First-principles data

## AcPdPtO6 in P-31c
r2SCAN results
(ρλ)_max (worst transport axis): 43.9 ×10⁻¹⁶ Ω m²
charge-current spin polarization Pj: -68 %

## Fe3CoSi4 in R3
PBEsol results
lattice parameter a: 6.222 angstrom
unit cell dimension c: 7.647 angstrom